| compound | symmetry | theory | result |
|---|---|---|---|
| Ru2ZrGe | Fm-3m, no. 225 | DFT (r2SCAN) | average vibrational frequency of the ruthenium atoms 179 cm⁻¹; average vibrational frequency of the zirconium atoms 207 cm⁻¹; average vibrational frequency of the germanium atoms 168 cm⁻¹ |
| Tm2CdS4 thiospinel | - | DFT (r2SCAN) | average vibrational frequency of the thulium atoms 105 cm⁻¹; average vibrational frequency of the cadmium atoms 100 cm⁻¹; average vibrational frequency of the sulfur atoms 240 cm⁻¹ |
| BaN | C2/m, no. 12 | r2SCAN+rVV10 | average vibrational frequency of the barium atoms 93 cm⁻¹; average vibrational frequency of the nitrogen atoms 354 cm⁻¹ |
| calcium metaniobate | C2/m, no. 12 | DFT (r2SCAN) | average vibrational frequency of the calcium atoms 196 cm⁻¹; average vibrational frequency of the niobium atoms 264 cm⁻¹; average vibrational frequency of the oxygen atoms 436 cm⁻¹ |
| orthorhombic perovskite sodium uranate(V) | - | r2SCAN+U | average vibrational frequency of the sodium atoms 165 cm⁻¹; average vibrational frequency of the uranium atoms 153 cm⁻¹; average vibrational frequency of the oxygen atoms 342 cm⁻¹ |
| SrCu2GeS4 | P3_221, no. 154 | DFT (r2SCAN) | average vibrational frequency of the strontium atoms 99 cm⁻¹; average vibrational frequency of the copper atoms 115 cm⁻¹; average vibrational frequency of the germanium atoms 209 cm⁻¹; average vibrational frequency of the sulfur atoms 253 cm⁻¹ |
| Ni2Te3O8 | C2/c, no. 15 | r2SCAN+U | average vibrational frequency of the nickel atoms 215 cm⁻¹; average vibrational frequency of the tellurium atoms 183 cm⁻¹; average vibrational frequency of the oxygen atoms 434 cm⁻¹ |
| chromyl fluoride | P2_1/c, no. 14 | r2SCAN+rVV10 | average vibrational frequency of the chromium atoms 405 cm⁻¹; average vibrational frequency of the oxygen atoms 458 cm⁻¹; average vibrational frequency of the fluorine atoms 337 cm⁻¹ |
| Li6Si2O7 | P-421m | DFT (r2SCAN) | average vibrational frequency of the lithium atoms 408 cm⁻¹; average vibrational frequency of the silicon atoms 590 cm⁻¹; average vibrational frequency of the oxygen atoms 480 cm⁻¹ |
| nickel pyrovanadate | P2_1/c, no. 14 | r2SCAN+U | average vibrational frequency of the nickel atoms 217 cm⁻¹; average vibrational frequency of the vanadium atoms 408 cm⁻¹; average vibrational frequency of the oxygen atoms 455 cm⁻¹ |
| La6WO12 | R-3 | DFT (r2SCAN) | average vibrational frequency of the lanthanum atoms 139 cm⁻¹; average vibrational frequency of the tungsten atoms 175 cm⁻¹; average vibrational frequency of the oxygen atoms 369 cm⁻¹ |
| SiSeS | Cmmm | r2SCAN+rVV10 | average vibrational frequency of the silicon atoms 378 cm⁻¹; average vibrational frequency of the selenium atoms 144 cm⁻¹; average vibrational frequency of the sulfur atoms 266 cm⁻¹ |